Simulation summary

AsLaMgSb [P4/nmm, tetragonal] | r2SCAN | calculated E_g 0.00 eV
Bi2SeTe2, sheet, two layers, parallel, Te over Se | rev-vdW-DF2 | calculated E_g^dir 0.728 eV
Cs3GaS3 [C2/m, monoclinic] | r2SCAN | density ρ 3.77 g/cm3 | decomposition energy ΔE_d (compound minus competing phases) -38 meV per atom | atomisation energy per atom 3.30 eV/atom
Ba2Mn5O15Sr3 [P4/mmm, tetragonal] | r2SCAN+U | largest atom-resolved magnetic moment 2.55 μ_B | magnetization 0.00 T | energy by which FM order is favored over the best competing order -31 meV per magnetic atom
AuBiSe2 [P3m1, trigonal] | PBEsol | DOS within ~0.2 eV of E_F 0.259 states/eV per atom | mean Fermi velocity ⟨v_F⟩ 4.457 10⁵ m/s
CsLuO2 [P3121, trigonal] | r2SCAN | calculated direct band gap 3.63 eV
AlCuF6K [P-421m, tetragonal] | r2SCAN | atomic volume 13.0 Å3/atom
Cu3AlGa2O6 [C2/m] | LDA (remark: doubtful) | hole conductivity effective mass (directional harmonic mean) 1.494 mₑ